At the r²SCAN level, InNi₂U (Fm-3m, No. 225) shows a unit cell dimension a of 6.422 angstrom, a crystallographic density Dx of 11.79 g cm⁻³, a mean nearest-neighbour (NN) spacing of 2.781 angstrom, a shortest Ni nearest-neighbour distance of 2.781 angstrom and a longest Ni bond length in the first coordination shell of 2.781 angstrom.
According to PBEsol, Co₄Ga (I4/m, No. 87) (-2.4% biaxial strain in the (001) plane) has a unit cell dimension a of 5.413 angstrom, a unit-cell edge length c of 3.626 angstrom, a crystallographic density Dx of 9.547 g cm⁻³, a mean nearest-neighbour (NN) spacing of 2.380 angstrom, a shortest Ga nearest-neighbour distance of 2.445 angstrom and a longest Ga bond length in the first coordination shell of 2.496 angstrom.
At the r²SCAN level, BCaPd₃ (P4mm, No. 99) shows a unit cell dimension a of 4.027 angstrom, a unit-cell edge length c of 4.800 angstrom, a crystallographic density Dx of 7.897 g cm⁻³, a mean nearest-neighbour (NN) spacing of 2.267 angstrom, a shortest Ca nearest-neighbour distance of 2.892 angstrom and a longest Ca bond length in the first coordination shell of 3.244 angstrom.
According to r²SCAN, NiRhScZn (F-43m, No. 216) has a unit cell dimension a of 6.089 angstrom, a crystallographic density Dx of 8.000 g cm⁻³ and a mean nearest-neighbour (NN) spacing of 2.637 angstrom.